PBEsol+DMFT at 600 K with no U on the anions predicts that orthorhombic CsGdCoO$_{3}$ [Cmcm, #63] has a DMFT absorption onset (α = 5 μm⁻¹) in the insulating state of 3.3 eV, an α(633 nm) from DMFT of 0.0 per μm, a DMFT reflectance at 633 nm of 12 %, a PM-state gap in the DMFT optical-response calculation of 2.1 eV and a solar-weighted absorptance of the 200-nm-thick insulator film from dynamical mean-field theory of 8 %.